Simulation summary

formula  symmetry  theory  imaginary dielectric function ε2 (interband only) at 3 eV  imaginary dielectric function ε2 (interband only) at 5 eV
monoclinic La3Pt4As2 (lanthanum platinum arsenide)  C2/m  DFT (r2SCAN)  11  9.1
monoclinic Sc4Ru2In5 intermetallic  P2/m  DFT (r2SCAN)  13  7.7